First-principles data

We ran r²SCAN+rVV10 on Ca-site Bi in rhombohedral CrCaF6 (R-3, No. 148) (substitution level 1/4) and found that its substitution energy is 4.09 eV.
We ran optB88-vdW on Pt-site Ir in orthorhombic PtNbSi (Pnma, No. 62) (substitution level 1/8) (remark: doubtful: it includes the strain energy of another functional's geometry) and found that its substitution energy is -0.17 eV.
When vanadium-site Fe in orthorhombic vanadium monoselenide (Cmcm, No. 63) (substitution level 1/16) is calculated with DFT-r2SCAN, the substitution energy is 1.56 eV.
When Te-site Bi in rhombohedral ordered GeSe0.5Te0.5 (R3m, No. 160) (substitution level 1/7) is calculated with DFT-r2SCAN, the substitution energy is 1.05 eV.
When Sb-site Te (site 3 of 4) in triclinic In6PAsSb4 (P1, No. 1) (substitution level 1/8) is calculated with r²SCAN+D3(BJ) (remark: doubtful: it includes the strain energy of another functional's geometry), the substitution energy is 0.03 eV.
When Zr-site Ta (13-fold site) in trigonal Bi2RuZr6 (P31m, No. 157) (substitution level 1/18) is calculated with PET-OMAD-S (machine-learned potential), the substitution energy is 1.41 eV.
We ran DFT-HSE06 on Be substituting for Ge in alpha-PbO2-type GeO2 (Pbcn) (1 in 16) (remark: doubtful: it includes the strain energy of another functional's geometry) and found that its substitution energy is 3.84 eV.
When S-site Sn in cubic Ag4TeO4S (P2_13, No. 198) (substitution level 1/4) is calculated with MACE-MPA-0 (machine-learned potential), the substitution energy is 2.79 eV.